Computed values

## monoclinic FeRh$_{10}$Ru [#12]
PBEsol results
remark: not the ground state
energy of mixing from RuRh5 and FeRh5 in the Cmmm structure: 0.203 meV/atom
Poisson's ratio (Hill average): 0.257
longitudinal speed of sound in a polycrystal: 6.405 km/s
transverse speed of sound in a polycrystal: 3.666 km/s
elastic Debye temperature: 511.1 K